First-principles data

ScCoRhIn [F-43m]
functional: r2SCAN
highest spin moment in any atom-centred sphere: 1.37 μB

SnPbSeTe [P4/nmm], biaxially strained by +1.5% in the (001) plane, cell otherwise fixed
functional: rev-vdW-DF2
average distance from each atom to its closest neighbor: 3.054 Å
shortest bond length from Pb to its first coordination sphere: 3.128 Å
distance from lead to the furthest atom in its first coordination sphere: 3.198 Å

CuPdSe4 [P2/c]
functional: r2SCAN
Cu 3d partial density of states at the Fermi level per eV per Cu atom: 0.66
Pd 4d partial density of states at the Fermi level per eV per Pd atom: 0.46
Se 4p partial density of states at the Fermi level per eV per Se atom: 0.65

HfZrPd2 [Pmmm]
functional: HISS
softest optical mode frequency at q = 0 (negative if unstable): 78.13 cm⁻¹

NF3 [R3m]
functional: rev-vdW-DF2
ρ: 1.81 g/cm^3
energy above the lowest-energy combination of other phases: -470 meV atom⁻¹

V2NiAu [P4/mmm]
functional: r2SCAN
interband ε_2 at 3 eV: 21
interband ε_2 at 5 eV: 5.9

YMg2Au4Zn [R-3m]
functional: r2SCAN
mean atomic volume: 18.9 Å^3/atom

K3GaF6 [R-3]
functional: r2SCAN
number of 3p electrons per potassium atom in filled states: 6.0
occupied K 3p band centre relative to the VBM: -9.41 eV
number of 4s electrons per gallium atom in filled states: 0.4
occupied Ga 4s band centre relative to the VBM: -4.15 eV
number of 4p electrons per gallium atom in filled states: 0.6
occupied Ga 4p band centre relative to the VBM: -2.31 eV